Crystal & Symmetry & Case & Theory & Remark & Result \\
\hline
TaRhIr2 & P4/mmm & - & HSE06 hybrid DFT & - & DOS within ~0.2 eV of EF 0.248 states/eV per atom; average vF 7.800 10⁵ m/s \\
Co2Zn2SnSi & Amm2 & - & DFT (PBEsol) & - & DOS within ~0.2 eV of EF 0.626 states/eV per atom \\
Ba4Pt & Pm-3m & - & DFT (PBEsol) & - & DOS within ~0.2 eV of EF 0.760 states/eV per atom; VRH shear modulus G 11.31 GPa; modulus of elasticity (Hill average) 28.49 GPa; elastic stiffness coefficient c11 37.75 GPa; elastic stiffness coefficient c12 10.77 GPa; elastic stiffness coefficient c44 10.05 GPa \\
Sr2SnPbSi & Pm & (010)-plane biaxial strain: +2.4%, cell clamped out of plane & r2SCAN meta-GGA & - & DOS within ~0.2 eV of EF 0.402 states/eV per atom; E(ε) − E(0) 10.39 meV/atom; half-trace of the in-plane stress tensor (compression negative) 2.031 GPa \\
Zr2TiN2 (100) & C2/m & d_slab = 9.2 Å & DFT-LDA & - & DOS within ~0.2 eV of EF 0.857 states/eV per atom \\
W3Si2 & P4/mbm & (001) in-plane biaxial strain of -1% & r2SCAN-L & doubtful & DOS within ~0.2 eV of EF 0.488 states/eV per atom \\
TaNiGa & Cmcm & - & DFT (PBEsol) & - & DOS within ~0.2 eV of EF 0.430 states/eV per atom \\
ordered YP0.25As0.25Sb0.5 & P2/m & at the lattice parameters of Sc4PAsSb2 & r2SCAN-L & - & DOS within ~0.2 eV of EF 0.142 states/eV per atom \\
Ti3PtAu2 & P4/mmm & on the lattice of Sc3PtAu2 & OFR2 & - & DOS within ~0.2 eV of EF 1.761 states/eV per atom \\
Sc3Zn2Ga & P-3m1 & (0001) in-plane biaxial strain of -0.8% & HSEsol+SOC & - & DOS within ~0.2 eV of EF 0.496 states/eV per atom; E(ε) − E(0) 1.550 meV/atom; half-trace of the in-plane stress tensor (compression negative) -1.866 GPa \\
RuRh2Ga3 (10-10) & P-3m1 & d_slab = 11.0 Å & HSEsol & - & DOS within ~0.2 eV of EF 0.325 states/eV per atom \\
IrGe & R-3m & - & WC & - & DOS within ~0.2 eV of EF 0.489 states/eV per atom; average vF 6.381 10⁵ m/s \\
MoSnSSe3 & P3m1 & at 1.5 GPa & r2SCAN meta-GGA & - & DOS within ~0.2 eV of EF 0.254 states/eV per atom \\
SnGe & P-3m1 & +1.6% biaxial strain in the (0001) plane, other dimensions held & DFT (PBEsol) & - & DOS within ~0.2 eV of EF 0.241 states/eV per atom; average vF 4.076 10⁵ m/s; E(ε) − E(0) 4.812 meV/atom; half-trace of the in-plane stress tensor (compression negative) 1.619 GPa \\
SrMg2PtGe & I4mm & - & DFT-LDA & - & DOS within ~0.2 eV of EF 0.463 states/eV per atom \\
Sr2IrCuO6 & I4/m & - & DFT (PBEsol) & not the ground state & DOS within ~0.2 eV of EF 0.487 states/eV per atom; near-EF spin polarization 31.96 %; VRH shear modulus G 47.59 GPa; modulus of elasticity (Hill average) 127.6 GPa; elastic stiffness coefficient c11 231.8 GPa; elastic stiffness coefficient c12 87.39 GPa \\